Calculated properties

## tetragonal Hf2Si3Bi2 [I4/mmm]
r²SCAN+rVV10 results
volume of the unit cell (14 atoms): 287.7 Å³
volume per atom: 20.55 Å³

## monoclinic TaLi5O5 [C2/m]
r2SCAN results
unit cell volume (22 atoms): 212.7 Å³

## orthorhombic SnAl2Ca6 [Immm]
r2SCAN results
cell volume V (Z = 4): 1151 Å³

## Ta2MoN5 [P-1]
r2SCAN results
conventional cell volume (32 atoms): 401.9 Å³

## triclinic VAg2Cs4PS8 [P-1]
HSE06 results
volume of the conventional unit cell: 1055 Å³
number of formula units Z: 2

## trigonal GaSrSiH [P3m1]
PBEsol results
cell volume: 72.24 Å³
number of atoms in the cell: 4

## rhombohedral ErCsS2 [R-3m]
PBEsol results
unit cell volume (hexagonal axes, 12 atoms): 332.5 Å³

## orthorhombic SnZnSr2S5 [Cmc2_1]
r2SCAN results
unit-cell volume: 839.2 Å³
number of atoms in the cell: 36

## orthorhombic TaSi2C3 [Cmc2_1]
PBEsol results
volume of the conventional unit cell: 269.5 Å³
number of atoms in the cell: 24
volume per atom: 11.23 Å³

## trigonal ScLiTe2 [P-3m1]
r2SCAN results
unit cell volume: 104.1 Å³
number of atoms in the cell: 4

## rhombohedral CdPb3Se2Te2 [R-3m]
GFN1-xTB (tight binding) results
unit cell volume (hexagonal axes): 665.2 Å³
number of formula units Z: 3

## tetragonal Ga3P2As [P-4m2]
PBEsol results
volume of the conventional unit cell: 250.9 Å³
number of formula units Z: 2

## 1:2 ordered perovskite barium magnesium tantalate
r²SCAN+rVV10 results
unit cell volume (Z = 1): 203.4 Å³
volume per atom: 13.56 Å³

## hexagonal Ga2InAs3 [P6_3mc]
PET-OMat-S (machine-learned potential) results
conventional cell volume: 309.2 Å³
number of atoms in the cell: 12
volume per atom: 25.77 Å³

## rhombohedral Tl2SrO2 [R-3m]
LDA results
cell volume (hexagonal axes): 292.3 Å³
number of formula units Z: 3

## Hg3GeO4 [P1]
r²SCAN+rVV10 results
unit cell volume: 136.0 Å³
number of atoms in the cell: 8

## orthorhombic Sc4Sb3Se [Pmm2]
LDA results
unit cell volume: 185.7 Å³
number of atoms in the cell: 8

## rhombohedral antimony [R-3m]
MS2 results
volume of the conventional unit cell (hexagonal axes): 175.9 Å³
number of atoms in the cell: 6

## tetragonal FeTa4P [P4/mcc]
PBEsol results
volume of the conventional unit cell (12 atoms): 184.0 Å³

## rhombohedral Si5C2Ge3 [R3m]
r2SCAN results
volume of the unit cell (hexagonal axes): 497.1 Å³
number of formula units Z: 3
volume per atom: 16.57 Å³

## tetragonal In5Rh4Ir [P4/mmm]
PBEsol results
conventional cell volume (Z = 1): 162.8 Å³
volume per atom: 16.28 Å³

## trigonal MoWS2Se2 [P-3m1]
PBE+D3(BJ) results
unit cell volume: 222.6 Å³
number of formula units Z: 2

## demicheleite-(I) (bismuth sulfide iodide) [Pnma]
r²SCAN-L results
volume of the unit cell (Z = 4): 391.4 Å³

## Ag4CdN2 [R-3m]
r2SCAN results
unit cell volume (hexagonal axes, 21 atoms): 352.1 Å³

## Ti2MoAl2 [P-1]
PBEsol results
volume of the unit cell (Z = 1): 78.04 Å³

## tetragonal GaCdIr2 [P4/mmm]
optB86b-vdW results
cell volume: 61.33 Å³
number of formula units Z: 1

## rhombohedral Ga2Al3N4As [R3m]
r2SCAN results
conventional cell volume (hexagonal axes): 400.1 Å³
number of atoms in the cell: 30

## W3Pt [Pm-3m]
PBEsol results
cell volume: 61.57 Å³
number of formula units Z: 1

## trigonal GaBP2 [P3m1]
PBEsol results
volume of the conventional unit cell: 62.24 Å³
number of formula units Z: 1
volume per atom: 15.56 Å³

## Sr2HfIrO6 [Fm-3m]
r2SCAN results
unit-cell volume: 521.2 Å³
number of atoms in the cell: 40

## monoclinic Ga2Li2La3 [C2/m]
PBEsol results
unit-cell volume: 340.7 Å³
number of formula units Z: 2
volume per atom: 24.33 Å³

## W2Ga [Fmmm]
SG4 results
unit cell volume: 183.4 Å³
number of formula units Z: 4
volume per atom: 15.28 Å³